Calculated properties

Task: estimate the r2SCAN+rVV10 result for rhombohedral BaTiO₃ (112̄0) with a cubic CdS (110) overlayer.
Answer: work of separation 1.15 J/m2, shortest film–substrate distance 2.54 Å and interface dipole potential 1.00 eV

Task: estimate the r2SCAN+rVV10 result for orthorhombic Sc₂Se₃ (001) with a cubic NaCl (110) overlayer.
Answer: work of separation 0.998 J/m2, shortest film–substrate distance 2.66 Å and interface dipole potential -1.34 eV

Q: What does r2SCAN+rVV10 give for Mg (0001) on C-terminated tungsten carbide-type WC (0001)?
A: The work of separation is 4.49 J/m2, the work of adhesion (lesser of the work of separation and twice the metal surface energy) is 1.33 J/m2, the wetting angle is 0 ° and the film–substrate separation is 1.32 Å.

Q: What does r2SCAN+rVV10 give for perovskite SrBiO₃ (010) with a cubic BaZrO₃ (110) overlayer?
A: The work of separation is 2.37 J/m2, the shortest film–substrate distance is 2.06 Å and the interface dipole potential is 0.103 eV.

Q: What does r2SCAN+rVV10 give for P6/mmm ScB2(10-11) on R-3c Fe2O3(0001) (remark: this method failed a lab check: work of separation)?
A: The work of separation is 3.01 J/m2.

Q: What does r2SCAN+rVV10 give for cubic Sc₃InN (100) with a L12 CuAu₃ (100) overlayer?
A: The work of separation is 3.12 J/m2, the shortest film–substrate distance is 2.04 Å and the contact potential difference Φ(CuAu₃) − Φ(Sc₃InN) is 1.57 eV.

Task: estimate the r2SCAN+rVV10 result for cubic CdS (100) with a tetragonal Sr₂Nb₅O₉ (001) overlayer (remark: this method failed a lab check: work of separation).
Answer: work of separation 1.04 J/m2

Task: estimate the r2SCAN+rVV10 result for Pnma NaMgF3(001) on P21/c La2Si2O7(011).
Answer: work of separation 0.877 J/m2, shortest film–substrate distance 2.05 Å and interface dipole potential 2.52 eV

Task: estimate the r2SCAN+rVV10 result for orthorhombic La₂TiO₅ (001) with a cubic CdTe (110) overlayer.
Answer: work of separation 0.450 J/m2, shortest film–substrate distance 2.14 Å and interface dipole potential 0.708 eV

Q: What does r2SCAN+rVV10 give for cubic Fe₃O₄ (110) with a fcc Co (110) overlayer?
A: The work of separation is 2.44 J/m2, the shortest film–substrate distance is 1.85 Å and the contact potential difference Φ(Co) − Φ(Fe₃O₄) is -0.48 eV.

Q: What does r2SCAN+rVV10 give for cubic LaPt₂ (111) with a fcc Ag (111) overlayer?
A: The work of separation is 2.50 J/m2, the shortest film–substrate distance is 2.78 Å and the contact potential difference Φ(Ag) − Φ(LaPt₂) is 0.801 eV.

Q: What does r2SCAN+rVV10 give for fcc Pd (111) with a β′-NbRu (101) overlayer, coincidence cell 2?
A: The work of separation is 4.69 J/m2, the shortest film–substrate distance is 2.48 Å and the contact potential difference Φ(NbRu) − Φ(Pd) is -0.748 eV.